Simulation summary

Compound & System & Functional & Lowest energy found relative to the nearest pair (charge -3, 4.56 Å apart) [eV] \\
\hline
m-zirconium oxide & Sc at the Zr position neighboring Mg at the Zr position (ScZr–MgZr) & r2SCAN & -0.07 \\